Computed values

crystal  space group  method  result
hcp Cu  P6₃/mmc  HSE06  volume of the conventional unit cell (2 atoms) 23.99 Å³; volume per atom 12.00 Å³
ZnNiCoFeN  Pmmm  r²SCAN+rVV10  conventional cell volume (Z = 1) 52.68 Å³; volume per atom 10.54 Å³
Zn₃Pt₂Sr  P6/mmm  r²SCAN+SOC  cell volume V (Z = 1) 109.7 Å³; volume per atom 18.29 Å³
TmH₃  P6₃/mmc  SevenNet-l3i5 (machine-learned potential)  unit-cell volume (Z = 2) 72.10 Å³
CuSr₂O₂Br  R3̄m  PBEsol  volume of the conventional unit cell (hexagonal axes, 18 atoms) 390.4 Å³
Cd₂Pb₅SnSe₂Te₆  Fmmm  MACE-MPA-0 (machine-learned potential)  volume of the conventional unit cell 2059 Å³; number of formula units Z 4; volume per atom 32.17 Å³
Be₂Gd  Fd3̄m  r²SCAN+rVV10  unit cell volume 364.3 Å³; number of atoms in the cell 24
NbWCo8  P4/m  PBEsol  unit cell volume (Z = 1) 113.1 Å³
K2ScF5  P4/mmm  r2SCAN  volume of the unit cell (8 atoms) 148.8 Å³
PbSiAs₂  I4̄2d  MS1  volume of the conventional unit cell 403.0 Å³; number of formula units Z 4
ZnCd₂MgSe₄  Cm  PBEsol  conventional cell volume 420.1 Å³; number of formula units Z 2
GaIn₅TeSe₅  Cm  PET-MAD-S 1.6+D3(BJ) (machine-learned potential)  unit cell volume 709.0 Å³; number of atoms in the cell 24
Ag3ZnIn  P213  r2SCAN  cell volume (Z = 4) 355.4 Å³; volume per atom 17.77 Å³
Al₄BP₅  R3m  GFN1-xTB (tight binding)  unit cell volume (hexagonal axes) 588.7 Å³; number of atoms in the cell 30; volume per atom 19.62 Å³
VMnLi₄P₃O₁₂  P1  r2SCAN  volume of the conventional unit cell (42 atoms) 468.1 Å³
MoCsF₃  Pm3̄m  MACE-MPA-0 (machine-learned potential)  unit cell volume 102.0 Å³; number of atoms in the cell 5; volume per atom 20.41 Å³
TaNb2CO2  Cm  PET-OMat-S (machine-learned potential)  unit cell volume 137.6 Å³; number of formula units Z 2
SnThNa₂Te₄  P2/m  r²SCAN+rVV10  unit cell volume (Z = 1) 262.3 Å³
ordered Hf₁₄.₅Ti₀.₅O₁₆N₉  Cm  r2SCAN  unit-cell volume (160 atoms) 2218 Å³; volume per atom 13.86 Å³
AuNi₂Hf₂  P4/mbm  PET-OMat-S (machine-learned potential)  unit-cell volume 161.2 Å³; number of formula units Z 2
PdAuCuSn2  P3m1  r2SCAN  unit cell volume 94.30 Å³; number of formula units Z 1
ScAuSe₂  P3m1  PBE+D3(BJ)  cell volume V 97.70 Å³; number of atoms in the cell 4; volume per atom 24.43 Å³
BiSbTe₃  Cm  r²SCAN+D3(BJ)  cell volume V (Z = 8) 1355 Å³
InGa4Al2Sb7  R3m  MACE-MPA-0 (machine-learned potential)  unit cell volume (hexagonal axes, 42 atoms) 1289 Å³